Computed values

TlUBr$_4$ [C2/c, #15]
functional: r2SCAN+U
electron effective mass: 0.24 m_e

C11H7ClO3 [P-1]
functional: r2SCAN+rVV10
electron effective mass: 9.10 m_e